Computed values

monoclinic ZrMg₃O₅ (C2/m, no. 12) was studied in r2SCAN+rVV10, where its cell volume per atom equals 9.8 Å3/atom. Within HSE06 + SOC, tetragonal In₂CuAsS₂ (I4̄m2, no. 119) is found to have a mh* in the heaviest direction of 0.93 m₀, a density of states effective mass of holes of 1.2 m₀ and an effective valence band density of states (300 K) of 3.5e+19 cm⁻³. triclinic Zr₂SSe₃ (P1̄, no. 2) was studied in rVV10, where its frequency of the lowest Γ-point optical mode (negative values denote imaginary frequencies) equals 52.70 cm⁻¹. Within r2SCAN, SrPd12P6 (R-3m) is found to have a Sr 4d projected DOS at the Fermi level (states/eV per Sr atom) of 0.53, a Pd 4d projected DOS at the Fermi level (states/eV per Pd atom) of 0.42 and a P 3p projected DOS at the Fermi level (states/eV per P atom) of 0.69. Within r2SCAN, a neutral Ni vacancy in L12 Ni3Pt (Pm-3m) (Ni-rich) is found to have an unrelaxed defect formation energy of 1.32 eV and a change in total magnetization of -0.6 Bohr magnetons. A copper atom occupying a zinc lattice site in tetragonal Ga₂ZnMn (P4/mmm, no. 123) (1-in-8 replacement) was studied in r2SCAN, where its lattice constant a equals 3.909 Å, its cell length c equals 3.815 Å, its mean dopant–neighbour distance over the 12 closest atoms equals 2.713 Å and its ΔV/V (per-atom volumes) equals -0.953 %. HfSbBi (P4/nmm) was studied in PET-OMat-S (machine-learned potential), where its highest Gamma-point phonon wavenumber of the calculated cell equals 166.8 cm⁻¹. Li2PbI4 (C2/m) was studied in DD-RSH-CAM+SOC, where its calculated energy gap equals 3.43 eV. Within Stillinger-Weber (force field), trigonal HgCd₃S₃Te (P3m1, no. 156) is found to have a frequency of the lowest Γ-point optical mode (negative values denote imaginary frequencies) of 45.77 cm⁻¹. Within r2SCAN with HSE06 band edges, a fluorine atom occupying an oxygen lattice site in rhombohedral K₂CdSe₂O₆ (R3̄m, no. 166) is found to have a (+/0) level relative to the valence band maximum of 2.46 eV, a (+/0) level's depth below the conduction band minimum of 3.01 eV, a (0/-) level relative to the valence band maximum of 3.38 eV and a (0/-) level's depth below the conduction band minimum of 2.09 eV. monoclinic La₄AsSeS₂ (P2/m, no. 10) was studied in r2SCAN+rVV10, where its barycentre of the filled part of the As 4p band referenced to the Fermi energy equals -2.66 eV, its Se 4p electron count per atom (filled states) equals 4.5, its barycentre of the filled part of the Se 4p band referenced to the Fermi energy equals -4.24 eV, its S 3p electron count per atom (filled states) equals 4.5 and its barycentre of the filled part of the S 3p band referenced to the Fermi energy equals -4.65 eV. Within r2SCAN+rVV10, C10H15LiO2S (P-1) is found to have a magnitude of the S quadrupole coupling constant of 26.6 MHz and a highest nuclear quadrupole resonance frequency of sulfur of 13.4 MHz.